First-principles data

Task: estimate the rev-vdW-DF2 result for LaClAt2 (R3m).
Answer: cell volume V (hexagonal axes) 468.5 Å³ and number of formula units Z 3

Q: What does DFT (r2SCAN) give for SrCaIr3Rh (R3m)?
A: The unit cell volume (hexagonal axes) is 332.3 Å³ and the number of formula units Z is 3.

Q: What does DFT (r2SCAN) give for G-phase Nb6Fe16Si7 (Fm-3m)?
A: The conventional cell volume (116 atoms) is 1474 Å³.

Q: What does r2SCAN+U give for BaMnTc2O6 (Pmc21)?
A: The cell volume V is 242.4 Å³, the number of formula units Z is 2 and the volume per atom is 12.12 Å³.

Task: estimate the DFT (r2SCAN) result for AlInP2 (Cm).
Answer: unit cell volume 367.0 Å³, number of formula units Z 4 and volume per atom 22.94 Å³

Task: estimate the r2SCAN+rVV10 result for NdTmSbTe3 (Pmm2).
Answer: unit-cell volume (Z = 1) 172.6 Å³ and volume per atom 28.77 Å³

Q: What does DFT (r2SCAN) give for Co3Ni7 (C2/m)?
A: The volume of the unit cell is 212.0 Å³, the number of atoms in the cell is 20 and the volume per atom is 10.60 Å³.

Q: What does PET-OMAD-S (machine-learned potential) give for TaNb4CN4 (P-6m2)?
A: The unit cell volume (10 atoms) is 107.8 Å³.

Q: What does DFT (PBE) give for Ba2AlVSe6 (P4/mmm)?
A: The unit cell volume is 256.5 Å³ and the number of formula units Z is 1.

Q: What does PET-MAD-S 1.6 (machine-learned potential) give for YScAlN3 (P3m1)?
A: The cell volume is 68.20 Å³ and the number of atoms in the cell is 6.

Q: What does hybrid DFT (HSE06) give for AgPtCuAl (Pmmm)?
A: The cell volume V (4 atoms) is 58.30 Å³.

Q: What does rVV10 give for BeHg2Zn2Se5 (I-4m2)?
A: The conventional cell volume (Z = 2) is 499.9 Å³.

Q: What does DFT (r2SCAN) give for MnRh2Si2 (Pnma)?
A: The unit-cell volume (Z = 4) is 283.0 Å³.

Q: What does hybrid DFT (HSE06) give for Cs2GeTe3O12 (R-3m)?
A: The cell volume (hexagonal axes, Z = 3) is 759.8 Å³ and the volume per atom is 14.07 Å³.

Task: estimate the DFT (r2SCAN) result for Ti3Sn2C2 (R-3m).
Answer: volume of the unit cell (hexagonal axes) 336.0 Å³ and number of formula units Z 3

Q: What does DFT (PBEsol) give for Hf2PdCu (P4/mmm)?
A: The conventional cell volume is 68.02 Å³ and the number of formula units Z is 1.

Task: estimate the DFT (PBEsol) result for Mn2Ta2CSi2 (I4/mmm).
Answer: conventional cell volume (Z = 2) 174.6 Å³

Q: What does DFT (r2SCAN) give for Ca4MgZn (F-43m)?
A: The volume of the unit cell is 3201 Å³ and the number of formula units Z is 16.

Task: estimate the r2SCAN+rVV10 result for GaAlGe5O13 (P-1).
Answer: unit-cell volume (40 atoms) 370.0 Å³

Task: estimate the DFT (PBEsol) result for Na2KBiF6 (Fm-3m).
Answer: conventional cell volume (Z = 4) 822.8 Å³

Q: What does r2SCAN+SOC give for FrPb2F5 (I4/mmm)?
A: The conventional cell volume is 316.8 Å³ and the number of atoms in the cell is 16.

Q: What does vdW-DF-cx give for Bi3Se4 (R-3m)?
A: The cell volume (hexagonal axes) is 594.9 Å³ and the number of formula units Z is 3.

Task: estimate the r2SCAN+rVV10 result for NiPoI6 (R3).
Answer: unit cell volume (hexagonal axes, 24 atoms) 909.6 Å³

Task: estimate the DFT (PBE) result for PdCo3GeSi3 (Pm).
Answer: volume of the conventional unit cell 103.2 Å³ and number of formula units Z 1

Q: What does r2SCAN+rVV10 give for Ga5As4P (I-4)?
A: The cell volume V is 439.6 Å³ and the number of formula units Z is 2.

Q: What does DFT (r2SCAN) give for Au2Ag2In (C2/c)?
A: The unit cell volume (20 atoms) is 363.6 Å³.

Q: What does DFT (r2SCAN) give for Sc4W4C7 (R3m)?
A: The unit-cell volume (hexagonal axes, Z = 3) is 531.9 Å³ and the volume per atom is 11.82 Å³.

Q: What does rVV10 give for C5H6IN3O2 (P212121)?
A: The volume of the unit cell (Z = 4) is 815.7 Å³ and the volume per atom is 12.00 Å³.

Q: What does MACE-MPA-0 (machine-learned potential) give for PbSnO3 (R-3) (remark: doubtful: it relaxed to a cell whose proportions differ from the given one's by over 8%)?
A: The unit-cell volume (hexagonal axes) is 581.8 Å³ and the number of atoms in the cell is 30.

Task: estimate the HSE06+D3 result for ZrBr2Cl2 (P2/c).
Answer: unit cell volume (10 atoms) 294.2 Å³

Q: What does N12 give for CrNi5 (Cmmm)?
A: The volume of the unit cell (Z = 2) is 126.2 Å³.

Q: What does rVV10 give for VCl2 (vanadium(II) chloride) (C2/m)?
A: The cell volume V is 126.3 Å³, the number of atoms in the cell is 6 and the volume per atom is 21.06 Å³.